{"formula": "ZnH2", "sg": "P4_2/mnm, No. 136", "case": "carriers: electrons", "xc": "PBEsol, with HSE06's band energies", "relative contribution of acoustic phonons to the resistivity for conduction electrons, to the nearest 5 per cent [%]": 30, "m*_DOS (electrons, HSE06 bands) [m0]": 0.56}